Calculated properties

| Formula | Space group | Method | Remark | Result |
|---|---|---|---|---|
| orthorhombic Ag$_{2}$Pd$_{2}$Al$_{3}$ | Imm2 | HSE06 | doubtful: it relaxed to a cell whose proportions differ from the given one's by over 8% | unit-cell volume (Z = 2) 218.6 Å³ |
| MgCaTe2 | P4/mmm | PBEsol | - | unit-cell volume 114.7 Å³; number of atoms in the cell 4 |
| hexagonal ordered Na$_{0.5}$Li$_{0.5}$O | P$\bar{6}$m2 | HISS | - | unit-cell volume 43.38 Å³; number of atoms in the cell 4 |
| monoclinic Ta$_{2}$NbRe$_{4}$ | C2/m | PBEsol | - | unit-cell volume 220.3 Å³; number of atoms in the cell 14 |